Computed values

Compound	Space group	Theory	Remark	Unit cell volume [Å³]	Number of formula units Z	Volume per atom [Å³]
Au5 Ir1	P-1	r²SCAN	doubtful	101.7	1	16.94
1T-ZrTe2	-	rVV10	-	93.99	1	31.33